First-principles data

| formula | space group | method | result |
|---|---|---|---|
| LuPd2Ge2 | I4/mmm | SevenNet-l3i5 (machine-learned potential) | unit cell volume 182.8 Å³; number of atoms in the cell 10 |
| CaP | P-6m2, no. 187 | optB86b-vdW | cell volume V (Z = 2) 94.86 Å³ |
| Ge-III | - | DFT-PBEsol | volume of the unit cell (12 atoms) 245.4 Å³; volume per atom 20.45 Å³ |
| Hf₂H | P3m1, no. 156 | rev-vdW-DF2 | cell volume V 47.07 Å³; number of atoms in the cell 3 |
| Ta₂NiAl₃ | R-3m, no. 166 | DFT-r2SCAN | unit cell volume (hexagonal axes, 18 atoms) 263.0 Å³; volume per atom 14.61 Å³ |
| RaAl₂O₄ | P6₃22, no. 182 | DFT-r2SCAN | conventional cell volume (Z = 2) 216.3 Å³ |
| HfMnAs₂ | P-3m1, no. 164 | DFT-r2SCAN | cell volume V (8 atoms) 151.9 Å³ |
| Pd₈GaSn₂ | Immm, no. 71 | DFT-r2SCAN | volume of the unit cell 356.6 Å³; number of atoms in the cell 22 |
| Sn₂Si₃Ge | P2₁, no. 4 | MACE-MPA-0 (machine-learned potential) | volume of the conventional unit cell (Z = 2) 275.2 Å³ |
| MgSiO₃ | C2/m, no. 12 | rigid-ion Morse (force field) | unit-cell volume 189.9 Å³; number of formula units Z 4; volume per atom 9.496 Å³ |
| Cs₂PbSn₂S₄ | C2/m, no. 12 | r2SCAN+rVV10 | unit cell volume 560.7 Å³; number of atoms in the cell 18; volume per atom 31.15 Å³ |
| Li₂Mg₃W₅N₁₀ | R3m, no. 160 | DFT-r2SCAN | volume of the conventional unit cell (hexagonal axes, 60 atoms) 581.4 Å³ |
| Sc₂SnS | R-3m, no. 166 | PET-OMAD-S (machine-learned potential) | conventional cell volume (hexagonal axes, Z = 3) 239.8 Å³; volume per atom 19.99 Å³ |
| Sr₂CaMgCl₈ | Immm, no. 71 | DFT-PBEsol | unit-cell volume 683.0 Å³; number of formula units Z 2 |
| VPdSi₂ | P4/mmm, no. 123 | DFT-PBEsol | cell volume V 52.34 Å³; number of formula units Z 1 |
| PtCd₃ | P4/mmm, no. 123 | DFT-r2SCAN | unit cell volume 77.15 Å³; number of atoms in the cell 4 |
| epsilon-Mn₄N | - | PET-OMat-S (machine-learned potential) | unit-cell volume 52.60 Å³; number of atoms in the cell 5; volume per atom 10.52 Å³ |
| Cu₂CdGeTe₂Se₂ | Fmm2, no. 42 | DFT-r2SCAN | unit cell volume 826.0 Å³; number of atoms in the cell 32 |
| LaTiSi | P4/nmm | SCAN+rVV10 | volume of the conventional unit cell 134.8 Å³; number of formula units Z 2 |
| K₃Na | Fm-3m, no. 225 | DFT-PBE | conventional cell volume 1003 Å³; number of formula units Z 4; volume per atom 62.69 Å³ |
| AlSi₂P₅ | Cm, no. 8 | DFT-r2SCAN | unit cell volume 541.4 Å³; number of atoms in the cell 32 |
| RhIn₂ | P4/mmm, no. 123 | SevenNet-0 (machine-learned potential) | unit-cell volume 65.28 Å³; number of formula units Z 1 |
| Cu2GeO3 | Ama2 | DFT-HSE06 | cell volume (Z = 4) 478.3 Å³ |
| MnPd8Ge2 | C2/m | DFT-r2SCAN | unit-cell volume (Z = 2) 331.3 Å³; volume per atom 15.06 Å³ |
| La2ScLuO6 | P3m1 | SevenNet-l3i5 (machine-learned potential) | volume of the unit cell (Z = 1) 144.8 Å³ |
| SrCuIn₃ | I4mm, no. 107 | DFT-r2SCAN | cell volume V 248.7 Å³; number of formula units Z 2; volume per atom 24.87 Å³ |
| BOF | P212121 | r2SCAN+rVV10 | cell volume V 136.6 Å³; number of atoms in the cell 12 |
| IrCu2Zn5 | I4/mmm | DFT-r2SCAN | conventional cell volume 208.2 Å³; number of atoms in the cell 16 |
| zinc-blende ZnS | F-43m, no. 216 | DFT-r2SCAN | unit cell volume (8 atoms) 156.5 Å³ |
| SnZn2O3 | I4/mmm | DFT-r2SCAN | unit-cell volume (12 atoms) 147.8 Å³ |
| Ba3Ga3Si | Imm2 | DFT-r2SCAN | unit cell volume 447.3 Å³; number of atoms in the cell 14; volume per atom 31.95 Å³ |
| CdAg₂SnTe₄ | I-42m, no. 121 | r2SCAN+rVV10 | unit cell volume 532.8 Å³; number of formula units Z 2 |